Simulation summary

Q: What does r2SCAN with HSE06 band edges give for the WGe$_2$/InGaAs$_2$(110) interface (remark: this method failed a lab check: a barrier's change between two contacts on one III–V crystal; this method failed a lab check: a barrier's change between two nitrides or other such compounds on Si or Ge)?
A: The electron barrier is -0.0891 eV and the hole barrier is 0.608 eV.

Measurements on GaS (P63/mmc) find a bulk modulus of 37 GPa.
Task: estimate the r2SCAN+rVV10 result for hexagonal GaS.
Answer: bulk modulus 36 GPa

Task: estimate the r2SCAN meta-GGA result for Zn3ScAlO6 (R3m).
Answer: electron density of states mass 0.38 m_e, effective density of conduction states at 300 K 5.8e+18 per cm³, distance to the next conduction band 1.27 eV, hole mass 2.3 m_e, hole density of states mass 4.3 m_e and effective density of valence states at 300 K 2.2e+20 per cm³

Task: estimate the r2SCAN+rVV10 result for BeTe(110) [F$\bar{4}$3m] on Ba$_2$PbO$_4$(001) [I4/mmm].
Answer: work of separation 0.620 J/m², shortest distance across 1.45 Å and interface dipole 2.04 eV

Task: estimate the r2SCAN meta-GGA result for Eu₂NiRhIn₄ (Amm2).
Answer: electrons per atom (filled shells, Rh 4d) 8.5, band centre from the Fermi level (filled shells, Rh 4d) -2.13 eV, electrons per atom (filled shells, In 5s) 1.0, band centre from the Fermi level (filled shells, In 5s) -5.90 eV, electrons per atom (filled shells, In 5p) 2.0 and band centre from the Fermi level (filled shells, In 5p) -2.70 eV

Task: estimate the AM05 result for LaY$_3$Ag$_4$O$_4$ (#107) (-2% biaxial strain in the (100) plane).
Answer: density of states within about 0.4 eV of the Fermi level 0.225 states/eV per atom

Q: What does r2SCAN meta-GGA give for Al$_2$SiSe (#122) (remark: signs depend on the cell's orientation)?
A: The Pockels coefficient (r63) is 2.11 pm/V and the Pockels coefficient (r41) is 1.77 pm/V.

Task: estimate the r2SCAN meta-GGA result for SrMgPtAg (#160).
Answer: formation energy -0.57 eV/atom

Task: estimate the r2SCAN meta-GGA result for CaMg4In15 (P4/mmm).
Answer: unscreened plasma energy of free electrons 7.15 eV, least unscreened plasma energy over polarisations 6.49 eV, lowest plasmon 11.35 eV, plasmonic quality −ε1/ε2 at 633 nm 2.4, sunlight absorbed by an opaque piece 12 % and daylight through a 10 nm film 16 %

Task: estimate the r2SCAN meta-GGA result for Sr$_2$Ir$_4$Ge$_3$Sb (#115).
Answer: permittivity at 633 nm (ε1) -6.0 and permittivity at 633 nm (ε2) 16

Q: What does r2SCAN meta-GGA give for CaNb$_2$O$_6$ (#12)?
A: The quadrupole coupling size (Nb) is 32.6 MHz and the highest NQR line (Nb) is 5.21 MHz.

Task: estimate the DFT (PBEsol) result for Zr$_2$Pd$_2$InAs (#122).
Answer: bulk modulus 133 GPa

Q: What does HSE06 hybrid DFT give for the (11-20) surface of Y3AuZn2 (P-3m1) (10.0 Å film) (remark: doubtful: it includes the strain energy of another functional's geometry)?
A: The surface energy is 1.09 J/m2.

Task: estimate the r2SCAN meta-GGA result for Sm$_3$Si$_6$N$_{11}$ (#100).
Answer: mean electron effective mass 2.80 m_e

Q: What does HSE06 with spin–orbit coupling give for monoclinic BaBiO$_3$ (#12)?
A: The undoped Seebeck coefficient (best conducting, 600 K) is -187 μV/K, the undoped Seebeck coefficient (best conducting, 900 K) is -130 μV/K, the undoped Seebeck coefficient (second, 600 K) is -10 μV/K, the undoped Seebeck coefficient (second, 900 K) is -30 μV/K, the undoped Seebeck coefficient (third, 600 K) is -327 μV/K and the undoped Seebeck coefficient (third, 900 K) is -202 μV/K.

Task: estimate the PBEsol+SOC result for Fr$_2$AgAsCl$_6$ (#225).
Answer: formation energy -1.23 eV/atom